| crystal | space group | method | other spins edge below the valence band top [eV] | other spins edge above the conduction band bottom [eV] |
|---|---|---|---|---|
| ZnVO$_7$Se$_2$ | P2$_1$/c | r2SCAN+U | 0.10 | 0.22 |
| Pu$_2$LaRb$_3$S$_6$ | C2/m | r2SCAN+rVV10 | 1.70 | 0.77 |
| ReF6 | Pnma | r2SCAN+rVV10 | 3.75 | 0.37 |
| U$_6$Pd$_4$Rb$_2$S$_{17}$ | P4/mnc | r²SCAN | 0.87 | 0.38 |
| Eu4OI6 | P63mc | r2SCAN+rVV10 | 2.67 | 0.56 |
| IrBiLi$_2$O$_6$ | R3 | r²SCAN | 0.17 | 0.11 |
| NpZnF$_6$ | Fm$\bar{3}$m | r2SCAN+U | 1.52 | 0.40 |
| CrIn$_2$F$_5$ | P$\bar{1}$ | r2SCAN+U | 0.19 | 0.70 |
| NpK$_3$O$_2$F$_5$ | I4$_1$/amd | r2SCAN+U | 0.69 | 0.29 |
| C$_{11}$H$_9$CeN$_2$O$_7$ | P$\bar{1}$ | r2SCAN+rVV10 | 2.60 | 0.12 |
| Sr3NiInO6 | C2/c | r2SCAN+U | 0.73 | 1.57 |
| Tl2NpBr6 | P-31m | r2SCAN+rVV10 | 0.45 | 0.58 |